At the DFT (r2SCAN) level, Ti5Ge2Bi in I4/mcm, #140 shows a cell volume of 554.6 Å³ and a number of atoms in the cell of 32.
According to PBE+D3(BJ), zinc-blende ZnS in F-43m has a conventional cell volume of 155.1 Å³ and a number of atoms in the cell of 8.
According to r2SCAN+U+rVV10, Sn2TiKCl8 in P2/m, #10 has a cell volume (Z = 1) of 341.4 Å³.
According to DFT (r2SCAN), CuAg2PS4 in I-42m, #121 has a unit cell volume (16 atoms) of 318.8 Å³.
According to DFT (r2SCAN), W4NiMgN8 in P2/m, #10 has a unit-cell volume of 149.4 Å³ and a number of atoms in the cell of 14.
According to PET-MAD-S 1.6 (machine-learned potential), Li2CaAg2P2 in R-3m has a unit cell volume (hexagonal axes) of 367.4 Å³ and a number of formula units Z of 3.
According to HSE06+D3, C8H12S4 in P-1, #2 has a volume of the unit cell of 274.8 Å³ and a number of atoms in the cell of 24.
At the DFT (r2SCAN) level, Li3PO4 in Pnma shows a unit-cell volume of 312.0 Å³ and a number of formula units Z of 4.
According to hybrid DFT (HSE06), LaWBO6 in P21 has a conventional cell volume (18 atoms) of 230.8 Å³.
At the DFT (r2SCAN) level, MgCuRbS2 in I-4m2, #119 shows a unit-cell volume of 222.3 Å³ and a number of formula units Z of 2.
At the r2SCAN+D4 level, Bi3Sb2Br2F13 in Cc, #9 shows a conventional cell volume of 1318 Å³, a number of atoms in the cell of 80 and a volume per atom of 16.48 Å³.
At the DFT (r2SCAN) level, VHfCuO5 in P-1, #2 shows a unit cell volume of 679.0 Å³, a number of atoms in the cell of 64 and a volume per atom of 10.61 Å³.
According to DFT-PBE, GaInAsSb in P3m1, #156 has a unit cell volume of 121.2 Å³, a number of formula units Z of 1 and a volume per atom of 30.29 Å³.
According to MACE-MPA-0 (machine-learned potential), Ir2Pb2O5 in P4/mmm, #123 has a volume of the conventional unit cell (9 atoms) of 126.0 Å³ and a volume per atom of 14.00 Å³.
According to SCAN, PbMg2 in Fm-3m, #225 has a volume of the unit cell (12 atoms) of 321.7 Å³.
At the hybrid DFT (HSE06) level, NeSrTa2O6 in Amm2, #38 shows a volume of the unit cell (Z = 2) of 259.6 Å³.